{"formula": "NaInGaI3", "sg": "P21/m, No. 11", "xc": "r2SCAN+rVV10", "unit cell volume [Å³]": 429.4, "number of formula units Z": 2}
{"formula": "GaAsO3", "sg": "R3m, No. 160", "xc": "r2SCAN+D3(BJ)", "unit cell volume (hexagonal axes) [Å³]": 184.5, "number of atoms in the cell": 15, "volume per atom [Å³]": 12.30}